Simulation summary

C18H14F6N2 (P21/c) by r²SCAN+rVV10 → ΔE$_{hull}$ 297 meV/atom, cohesive energy per atom 5.02 eV atom⁻¹, theoretical density 1.59 g/cm3
silver copper fluoride (AgCu$_2$F$_8$) (No. 23) by DFT (r2SCAN) → ΔE$_{hull}$ 132 meV/atom, cohesive energy per atom 3.05 eV atom⁻¹, theoretical density 4.51 g/cm3
α-ZnP2 (P43212) by DFT (r2SCAN) → ΔE$_{hull}$ 0.0 meV/atom, cohesive energy per atom 3.08 eV atom⁻¹, theoretical density 3.59 g/cm3; vs experiment: density 3.51 g/cm³ (tetragonal)
α-ferrous sulphate (No. 63) by r²SCAN+U → ΔE$_{hull}$ 0.0 meV/atom, theoretical density 3.61 g/cm3; vs experiment: density 3.65 g/cm³ (α, CrVO4 type, powder, X-ray density)
LiEuPSe4 (Ama2) by r²SCAN+rVV10 → ΔE$_{hull}$ 70 meV/atom, cohesive energy per atom 3.67 eV atom⁻¹, theoretical density 4.77 g/cm3
C10H22Br2N2 (C2/c) by r²SCAN+rVV10 → ΔE$_{hull}$ 85 meV/atom, cohesive energy per atom 4.16 eV atom⁻¹, theoretical density 1.67 g/cm3
lutetium bismuth tin oxide (Lu$_3$BiSn$_4$O$_{14}$) (No. 166) by DFT (r2SCAN) → ΔE$_{hull}$ 7 meV/atom, cohesive energy per atom 5.59 eV atom⁻¹, theoretical density 8.51 g/cm3, formation energy with SOC -2.465 eV atom⁻¹
CH$_3$O$_3$PPb (No. 148) by r²SCAN+rVV10 → ΔE$_{hull}$ 22 meV/atom, cohesive energy per atom 4.55 eV atom⁻¹, theoretical density 3.97 g/cm3, formation energy with SOC -1.194 eV atom⁻¹
C$_6$H$_{14}$F$_4$HfN$_2$O$_2$ (No. 15) by r²SCAN+rVV10 → ΔE$_{hull}$ 142 meV/atom, cohesive energy per atom 4.57 eV atom⁻¹, theoretical density 2.52 g/cm3, formation energy with SOC -0.970 eV atom⁻¹
RbYMnWO6 (P21) by r²SCAN+U → ΔE$_{hull}$ 27 meV/atom, theoretical density 5.97 g/cm3
Pb$_2$EuSbO$_6$ (No. 148) by DFT (r2SCAN) → ΔE$_{hull}$ 43 meV/atom, cohesive energy per atom 4.61 eV atom⁻¹, theoretical density 8.78 g/cm3, formation energy with SOC -1.806 eV atom⁻¹
Cs(NH$_3$)OH (No. 12) by r²SCAN+rVV10 → ΔE$_{hull}$ 24 meV/atom, cohesive energy per atom 3.37 eV atom⁻¹, theoretical density 3.20 g/cm3